{"formula": "La3PdO6", "sg": "R-3", "xc": "r2SCAN", "heat capacity at constant volume (50 K) [J/(mol K)]": 39, "heat capacity at constant volume (100 K) [J/(mol K)]": 102, "heat capacity at constant volume (200 K) [J/(mol K)]": 180, "heat capacity at constant volume (298 K) [J/(mol K)]": 212, "heat capacity at constant volume (600 K) [J/(mol K)]": 239, "heat capacity at constant volume (1000 K) [J/(mol K)]": 245}
{"formula": "Cs2RbIrCl6", "sg": "Fm-3m", "xc": "r2SCAN+rVV10", "heat capacity at constant volume (50 K) [J/(mol K)]": 121, "heat capacity at constant volume (100 K) [J/(mol K)]": 179, "heat capacity at constant volume (200 K) [J/(mol K)]": 223, "heat capacity at constant volume (298 K) [J/(mol K)]": 236, "heat capacity at constant volume (600 K) [J/(mol K)]": 246, "heat capacity at constant volume (1000 K) [J/(mol K)]": 248}
{"formula": "beta-tin (Sn)", "experimental value": "heat capacity 27.1 J/(mol K) (β, 300 K)", "xc": "r2SCAN", "heat capacity at constant volume (50 K) [J/(mol K)]": 15.6, "heat capacity at constant volume (100 K) [J/(mol K)]": 21.8, "heat capacity at constant volume (200 K) [J/(mol K)]": 24.1, "heat capacity at constant volume (298 K) [J/(mol K)]": 24.6, "heat capacity at constant volume (600 K) [J/(mol K)]": 24.8, "heat capacity at constant volume (1000 K) [J/(mol K)]": 24.9}
{"formula": "Pr3Au3Bi4", "sg": "I-43d", "xc": "r2SCAN+rVV10", "heat capacity at constant volume (50 K) [J/(mol K)]": 150, "heat capacity at constant volume (100 K) [J/(mol K)]": 216, "heat capacity at constant volume (200 K) [J/(mol K)]": 240, "heat capacity at constant volume (298 K) [J/(mol K)]": 245, "heat capacity at constant volume (600 K) [J/(mol K)]": 248, "heat capacity at constant volume (1000 K) [J/(mol K)]": 249}
{"formula": "La3In2Ga3O12", "sg": "Ia-3d", "xc": "r2SCAN", "heat capacity at constant volume (50 K) [J/(mol K)]": 62, "heat capacity at constant volume (100 K) [J/(mol K)]": 170, "heat capacity at constant volume (200 K) [J/(mol K)]": 322, "heat capacity at constant volume (298 K) [J/(mol K)]": 396, "heat capacity at constant volume (600 K) [J/(mol K)]": 468, "heat capacity at constant volume (1000 K) [J/(mol K)]": 488}
{"formula": "ZnIrF6", "sg": "R-3", "xc": "r2SCAN", "heat capacity at constant volume (50 K) [J/(mol K)]": 34.4, "heat capacity at constant volume (100 K) [J/(mol K)]": 84.8, "heat capacity at constant volume (200 K) [J/(mol K)]": 142.4, "heat capacity at constant volume (298 K) [J/(mol K)]": 167.2, "heat capacity at constant volume (600 K) [J/(mol K)]": 190.4, "heat capacity at constant volume (1000 K) [J/(mol K)]": 196.0}
{"formula": "TiW", "sg": "P21/m", "xc": "r2SCAN", "heat capacity at constant volume (50 K) [J/(mol K)]": 12.0, "heat capacity at constant volume (100 K) [J/(mol K)]": 30.6, "heat capacity at constant volume (200 K) [J/(mol K)]": 43.6, "heat capacity at constant volume (298 K) [J/(mol K)]": 46.8, "heat capacity at constant volume (600 K) [J/(mol K)]": 49.2, "heat capacity at constant volume (1000 K) [J/(mol K)]": 49.6}
{"formula": "rubidium indium pyrophosphate (RbInP2O7)", "sg": "P21/c", "xc": "r2SCAN", "heat capacity at constant volume (50 K) [J/(mol K)]": 45, "heat capacity at constant volume (100 K) [J/(mol K)]": 90, "heat capacity at constant volume (200 K) [J/(mol K)]": 148, "heat capacity at constant volume (298 K) [J/(mol K)]": 185, "heat capacity at constant volume (600 K) [J/(mol K)]": 238, "heat capacity at constant volume (1000 K) [J/(mol K)]": 260}
{"formula": "GdY3O6", "sg": "C2", "xc": "r2SCAN", "heat capacity at constant volume (50 K) [J/(mol K)]": 27, "heat capacity at constant volume (100 K) [J/(mol K)]": 82, "heat capacity at constant volume (200 K) [J/(mol K)]": 165, "heat capacity at constant volume (298 K) [J/(mol K)]": 203, "heat capacity at constant volume (600 K) [J/(mol K)]": 236, "heat capacity at constant volume (1000 K) [J/(mol K)]": 244}
{"formula": "SrFe3O(PO4)3", "sg": "P21/m", "xc": "r2SCAN+U", "heat capacity at constant volume (50 K) [J/(mol K)]": 50, "heat capacity at constant volume (100 K) [J/(mol K)]": 138, "heat capacity at constant volume (200 K) [J/(mol K)]": 262, "heat capacity at constant volume (298 K) [J/(mol K)]": 336, "heat capacity at constant volume (600 K) [J/(mol K)]": 436, "heat capacity at constant volume (1000 K) [J/(mol K)]": 474}
{"formula": "calcium ferrite-type MgAl2O4", "sg": "Pnma", "experimental value": "MgAl2O4 (spinel, Fd-3m): heat capacity 116 J/(mol K) (288 to 320 K, mean over range)", "xc": "r2SCAN", "heat capacity at constant volume (50 K) [J/(mol K)]": 4.2, "heat capacity at constant volume (100 K) [J/(mol K)]": 25.9, "heat capacity at constant volume (200 K) [J/(mol K)]": 81.2, "heat capacity at constant volume (298 K) [J/(mol K)]": 116.9, "heat capacity at constant volume (600 K) [J/(mol K)]": 156.1, "heat capacity at constant volume (1000 K) [J/(mol K)]": 167.3}
{"formula": "InGeSe3", "sg": "P-31m", "xc": "r2SCAN+rVV10", "heat capacity at constant volume (50 K) [J/(mol K)]": 46.5, "heat capacity at constant volume (100 K) [J/(mol K)]": 86.0, "heat capacity at constant volume (200 K) [J/(mol K)]": 111.5, "heat capacity at constant volume (298 K) [J/(mol K)]": 118.5, "heat capacity at constant volume (600 K) [J/(mol K)]": 123.0, "heat capacity at constant volume (1000 K) [J/(mol K)]": 124.0}
{"formula": "Ba4InNbO8", "sg": "Cmmm", "xc": "r2SCAN", "heat capacity at constant volume (50 K) [J/(mol K)]": 80, "heat capacity at constant volume (100 K) [J/(mol K)]": 168, "heat capacity at constant volume (200 K) [J/(mol K)]": 259, "heat capacity at constant volume (298 K) [J/(mol K)]": 298, "heat capacity at constant volume (600 K) [J/(mol K)]": 335, "heat capacity at constant volume (1000 K) [J/(mol K)]": 343}
{"formula": "Hf3BN2", "sg": "Immm", "xc": "r2SCAN", "heat capacity at constant volume (50 K) [J/(mol K)]": 22.8, "heat capacity at constant volume (100 K) [J/(mol K)]": 55.8, "heat capacity at constant volume (200 K) [J/(mol K)]": 94.2, "heat capacity at constant volume (298 K) [J/(mol K)]": 116.4, "heat capacity at constant volume (600 K) [J/(mol K)]": 139.2, "heat capacity at constant volume (1000 K) [J/(mol K)]": 145.8}
{"formula": "Mg3CdTe4", "sg": "P-4m2", "xc": "r2SCAN+rVV10", "heat capacity at constant volume (50 K) [J/(mol K)]": 82.4, "heat capacity at constant volume (100 K) [J/(mol K)]": 136.8, "heat capacity at constant volume (200 K) [J/(mol K)]": 177.6, "heat capacity at constant volume (298 K) [J/(mol K)]": 188.8, "heat capacity at constant volume (600 K) [J/(mol K)]": 196.8, "heat capacity at constant volume (1000 K) [J/(mol K)]": 198.4}
{"formula": "ruthenium dioxide (RuO2)", "sg": "P42/mnm", "experimental value": "heat capacity 56.5 J/(mol K) (298 K)", "xc": "r2SCAN", "heat capacity at constant volume (50 K) [J/(mol K)]": 3.9, "heat capacity at constant volume (100 K) [J/(mol K)]": 16.2, "heat capacity at constant volume (200 K) [J/(mol K)]": 39.9, "heat capacity at constant volume (298 K) [J/(mol K)]": 54.0, "heat capacity at constant volume (600 K) [J/(mol K)]": 68.4, "heat capacity at constant volume (1000 K) [J/(mol K)]": 72.3}
{"formula": "MnIn2Zr2S6", "sg": "C2/m", "xc": "r2SCAN", "heat capacity at constant volume (50 K) [J/(mol K)]": 95, "heat capacity at constant volume (100 K) [J/(mol K)]": 173, "heat capacity at constant volume (200 K) [J/(mol K)]": 238, "heat capacity at constant volume (298 K) [J/(mol K)]": 256, "heat capacity at constant volume (600 K) [J/(mol K)]": 270, "heat capacity at constant volume (1000 K) [J/(mol K)]": 273}
{"formula": "AgCuCdSiS4", "sg": "I-4", "xc": "r2SCAN", "heat capacity at constant volume (50 K) [J/(mol K)]": 60.0, "heat capacity at constant volume (100 K) [J/(mol K)]": 107.2, "heat capacity at constant volume (200 K) [J/(mol K)]": 158.4, "heat capacity at constant volume (298 K) [J/(mol K)]": 177.6, "heat capacity at constant volume (600 K) [J/(mol K)]": 193.6, "heat capacity at constant volume (1000 K) [J/(mol K)]": 197.6}
{"formula": "lanthanum oxyiodide (LaOI)", "sg": "P4/nmm", "xc": "r2SCAN+rVV10", "heat capacity at constant volume (50 K) [J/(mol K)]": 27.0, "heat capacity at constant volume (100 K) [J/(mol K)]": 45.3, "heat capacity at constant volume (200 K) [J/(mol K)]": 61.5, "heat capacity at constant volume (298 K) [J/(mol K)]": 67.8, "heat capacity at constant volume (600 K) [J/(mol K)]": 72.9, "heat capacity at constant volume (1000 K) [J/(mol K)]": 74.1}
{"formula": "TiW3", "sg": "P4/mmm", "xc": "r2SCAN", "heat capacity at constant volume (50 K) [J/(mol K)]": 23.6, "heat capacity at constant volume (100 K) [J/(mol K)]": 60.4, "heat capacity at constant volume (200 K) [J/(mol K)]": 86.4, "heat capacity at constant volume (298 K) [J/(mol K)]": 93.2, "heat capacity at constant volume (600 K) [J/(mol K)]": 98.0, "heat capacity at constant volume (1000 K) [J/(mol K)]": 99.2}
{"formula": "YPt2Si2", "sg": "P4/nmm", "xc": "r2SCAN", "heat capacity at constant volume (50 K) [J/(mol K)]": 39.0, "heat capacity at constant volume (100 K) [J/(mol K)]": 72.5, "heat capacity at constant volume (200 K) [J/(mol K)]": 103.5, "heat capacity at constant volume (298 K) [J/(mol K)]": 114.0, "heat capacity at constant volume (600 K) [J/(mol K)]": 122.0, "heat capacity at constant volume (1000 K) [J/(mol K)]": 123.5}
{"formula": "Ba4Au2AsP", "sg": "P2/m", "xc": "r2SCAN+rVV10", "heat capacity at constant volume (50 K) [J/(mol K)]": 123.2, "heat capacity at constant volume (100 K) [J/(mol K)]": 170.4, "heat capacity at constant volume (200 K) [J/(mol K)]": 191.2, "heat capacity at constant volume (298 K) [J/(mol K)]": 196.0, "heat capacity at constant volume (600 K) [J/(mol K)]": 198.4, "heat capacity at constant volume (1000 K) [J/(mol K)]": 199.2}
{"formula": "Co2(AsO4)Cl", "sg": "P21/m", "xc": "r2SCAN+U", "heat capacity at constant volume (50 K) [J/(mol K)]": 27.2, "heat capacity at constant volume (100 K) [J/(mol K)]": 75.2, "heat capacity at constant volume (200 K) [J/(mol K)]": 129.6, "heat capacity at constant volume (298 K) [J/(mol K)]": 155.2, "heat capacity at constant volume (600 K) [J/(mol K)]": 184.8, "heat capacity at constant volume (1000 K) [J/(mol K)]": 193.6}
{"formula": "C6H6LiNO4", "sg": "P21/c", "xc": "r2SCAN+rVV10", "heat capacity at constant volume (50 K) [J/(mol K)]": 36, "heat capacity at constant volume (100 K) [J/(mol K)]": 77, "heat capacity at constant volume (200 K) [J/(mol K)]": 137, "heat capacity at constant volume (298 K) [J/(mol K)]": 191, "heat capacity at constant volume (600 K) [J/(mol K)]": 297, "heat capacity at constant volume (1000 K) [J/(mol K)]": 362}
{"formula": "KBi2CuS4", "sg": "Cmc21", "xc": "r2SCAN", "heat capacity at constant volume (50 K) [J/(mol K)]": 82.4, "heat capacity at constant volume (100 K) [J/(mol K)]": 140.8, "heat capacity at constant volume (200 K) [J/(mol K)]": 180.0, "heat capacity at constant volume (298 K) [J/(mol K)]": 190.4, "heat capacity at constant volume (600 K) [J/(mol K)]": 196.8, "heat capacity at constant volume (1000 K) [J/(mol K)]": 198.4}
{"formula": "Ga2SnTe", "sg": "I-42d", "xc": "r2SCAN+rVV10", "heat capacity at constant volume (50 K) [J/(mol K)]": 41.2, "heat capacity at constant volume (100 K) [J/(mol K)]": 72.0, "heat capacity at constant volume (200 K) [J/(mol K)]": 90.8, "heat capacity at constant volume (298 K) [J/(mol K)]": 95.6, "heat capacity at constant volume (600 K) [J/(mol K)]": 98.8, "heat capacity at constant volume (1000 K) [J/(mol K)]": 99.2}
{"formula": "MnZrS3", "sg": "P21/m", "xc": "r2SCAN", "heat capacity at constant volume (50 K) [J/(mol K)]": 22.0, "heat capacity at constant volume (100 K) [J/(mol K)]": 63.0, "heat capacity at constant volume (200 K) [J/(mol K)]": 101.5, "heat capacity at constant volume (298 K) [J/(mol K)]": 113.0, "heat capacity at constant volume (600 K) [J/(mol K)]": 121.5, "heat capacity at constant volume (1000 K) [J/(mol K)]": 123.5}
{"formula": "CsCl-type YbIn", "xc": "r2SCAN", "heat capacity at constant volume (50 K) [J/(mol K)]": 32.0, "heat capacity at constant volume (100 K) [J/(mol K)]": 44.2, "heat capacity at constant volume (200 K) [J/(mol K)]": 48.4, "heat capacity at constant volume (298 K) [J/(mol K)]": 49.2, "heat capacity at constant volume (600 K) [J/(mol K)]": 49.8, "heat capacity at constant volume (1000 K) [J/(mol K)]": 49.8}
{"formula": "AgIrS2", "sg": "P21/m", "xc": "r2SCAN", "heat capacity at constant volume (50 K) [J/(mol K)]": 26.0, "heat capacity at constant volume (100 K) [J/(mol K)]": 48.4, "heat capacity at constant volume (200 K) [J/(mol K)]": 77.2, "heat capacity at constant volume (298 K) [J/(mol K)]": 88.0, "heat capacity at constant volume (600 K) [J/(mol K)]": 96.4, "heat capacity at constant volume (1000 K) [J/(mol K)]": 98.4}
{"formula": "monoclinic MgB12C2", "xc": "r2SCAN", "heat capacity at constant volume (50 K) [J/(mol K)]": 3, "heat capacity at constant volume (100 K) [J/(mol K)]": 20, "heat capacity at constant volume (200 K) [J/(mol K)]": 84, "heat capacity at constant volume (298 K) [J/(mol K)]": 160, "heat capacity at constant volume (600 K) [J/(mol K)]": 291, "heat capacity at constant volume (1000 K) [J/(mol K)]": 340}
{"formula": "Mn3B4", "sg": "Immm", "xc": "r2SCAN", "heat capacity at constant volume (50 K) [J/(mol K)]": 4.9, "heat capacity at constant volume (100 K) [J/(mol K)]": 32.2, "heat capacity at constant volume (200 K) [J/(mol K)]": 84.7, "heat capacity at constant volume (298 K) [J/(mol K)]": 117.6, "heat capacity at constant volume (600 K) [J/(mol K)]": 155.4, "heat capacity at constant volume (1000 K) [J/(mol K)]": 167.3}
{"formula": "Ba3Mn2IrO9", "sg": "R-3m", "xc": "r2SCAN+U", "heat capacity at constant volume (50 K) [J/(mol K)]": 63, "heat capacity at constant volume (100 K) [J/(mol K)]": 138, "heat capacity at constant volume (200 K) [J/(mol K)]": 248, "heat capacity at constant volume (298 K) [J/(mol K)]": 302, "heat capacity at constant volume (600 K) [J/(mol K)]": 352, "heat capacity at constant volume (1000 K) [J/(mol K)]": 366}